With DFT (r2SCAN), we obtain for Hg5TeSe4 (space group I-4m2) a unit cell volume of 613.8 Å³ and a number of atoms in the cell of 20.
Calculations on C12H9AuCl3N3 (space group P-1) with r²SCAN+rVV10 yield a conventional cell volume (56 atoms) of 665.8 Å³ and a volume per atom of 11.89 Å³.
With DFT-LDA, we obtain for Sr4AsP (space group Cmcm) a unit cell volume of 708.2 Å³ and a number of formula units Z of 4.
Calculations on intermetallic W4Cr9 (space group R-3m) with HSEsol yield a unit cell volume (hexagonal axes, Z = 3) of 484.6 Å³.